Computed values

Na2LuMoO4(PO4) in Ibca, Na on Lu's site; r2SCAN with HSE06 band edges (remark: further charges may be stable); ZPL (e⁻ capture at q = -1) 3.38 eV; structural relaxation energy after a defect of charge -1 captures an electron 1.23 eV; ⟨ħω⟩ (e⁻ capture, initial q = -1) 79 meV; lower bound on the Huang–Rhys factor S for electron capture in charge state -1 15.5; classical barrier for electron capture by multiphonon emission at a center of charge -1 0.95 eV; emission maximum assuming radiative electron capture by a center of charge -1 2.16 eV
rhombohedral Ca3Sb2S4Te2 in No. 166, -0.75% biaxial strain in the (0001) plane; rVV10; min. optical phonon freq. at Γ (imag. as negative) 25.20 cm-1
orthorhombic CaMnO(AsO4) in No. 19; r2SCAN+U; energy above the convex hull 24 meV/atom; density 4.17 g/cc
tetragonal LaNiAs2 in No. 129; r²SCAN; optical reflectivity R at 450 nm 43 %; optical reflectivity R at 550 nm 48 %; optical reflectivity R at 633 nm 51 %; optical reflectivity R at 650 nm 52 %